{"compound": "Hf2LaTlS6", "space_group": "No. 26", "method": "r²SCAN+rVV10", "rigidity modulus [GPa]": 36.8, "elastic modulus (E) [GPa]": 95.9}
{"compound": "InPb2S2I", "space_group": "No. 156", "method": "r²SCAN with spin-orbit coupling", "r2SCAN Rashba coefficient αR at the valence band maximum [eV Å]": 0.98, "r2SCAN VBM valley splitting [meV]": 0.000}